With r²SCAN+rVV10, we obtain for PbY$_{2}$At$_{2}$ (space group R$\bar{3}$m, No. 166) an effective mass of holes in the a–b plane of 0.48 m_0 and a hole mass parallel to the c-axis of 5.7 m_0.
With r²SCAN, we obtain for LaRu2As2 (space group P4/nmm) a bare conduction-electron plasma energy E$_{p}$ of 3.78 eV, a minimum Drude plasma frequency over polarization directions of 2.45 eV, an energy of the lowest plasmon mode of 16.66 eV, a solar absorptivity of the opaque material of 47 %, a daylight transmission at 10 nm thickness of 29 % and a hyperbolic spectral bandwidth Δ(ħω) of 0.00 eV.
With r²SCAN, we obtain for YMg5Rh2 (space group Immm) an Y-4d N(E$_{F}$) per eV per Y atom of 0.75 and a Rh-4d N(E$_{F}$) per eV per Rh atom of 0.37.
With r²SCAN, we obtain for Nb$_{8}$C$_{3}$N$_{2}$ (space group C2/m, No. 12) a volume-normalised absorption cross-section of a small spherical particle in water over 400–700 nm of 12 μm²/μm³ and a volume-normalised absorption cross-section of a small spherical particle in water over 700–1350 nm of 4.7 μm²/μm³.